First-principles data

B2 TiPt in Pm-3m by EAM (force field) => unit cell volume (2 atoms) 33.33 Å³
trigonal MgCd<sub>2</sub>SeTe<sub>2</sub> in P3m1 by LDA => conventional cell volume 186.4 Å³, number of atoms in the cell 6
Ti4NbCN4 in I4/mmm by PET-OMAD-S (machine-learned potential) => volume of the conventional unit cell (Z = 2) 193.7 Å³
B2 RhGa in Pm-3m by rSCAN => unit-cell volume 27.14 Å³, number of formula units Z 1